At the DFT (r2SCAN) level, tetragonal AlPt6Cr (#123) shows an incompressibility of 241 GPa.
At the DFT (r2SCAN) level, Fe4GeAs (P-62m) shows an incompressibility of 79 GPa.
At the PET-OMat-S (machine-learned potential) level, rhombohedral Al2NP (#160) shows an incompressibility of 110 GPa.
According to DFT (r2SCAN), PbIr2O6 (P-31m) has an incompressibility of 95 GPa.
According to DFT (r2SCAN), monoclinic Sr5Si2N6 (#15) has an incompressibility of 90 GPa.
At the r²SCAN+rVV10 level, triclinic C13H16N2O2S (#2) shows an incompressibility of 14 GPa.
According to DFT (r2SCAN), tetragonal Zn2Pd5Sc (#139) has an incompressibility of 159 GPa.
According to DFT (r2SCAN), rhombohedral Al6AuSr2Si4 (#166) has an incompressibility of 71 GPa.
According to DFT (r2SCAN), monoclinic Al3Pd2Sc2 (#12) has an incompressibility of 114 GPa.
At the DFT (r2SCAN) level, monoclinic PdS2O7 (#14) shows an incompressibility of 30 GPa.
At the DFT (r2SCAN) level, DyZnPO (R-3m) shows an incompressibility of 111 GPa.
According to r²SCAN+rVV10, LiAsSe2 (Cc) has an incompressibility of 25 GPa.
According to DFT (r2SCAN), rhombohedral AlCoSr2 (#160) has an incompressibility of 25 GPa.
According to MACE-MPA-0 (machine-learned potential), orthorhombic V2Hf2N3 (#44) has an incompressibility of 218 GPa.
At the DFT (r2SCAN) level, tetragonal RhFeYGe2 (#119) shows an incompressibility of 127 GPa.
According to DFT (r2SCAN), triclinic AsSO5 (#2) has an incompressibility of 56 GPa.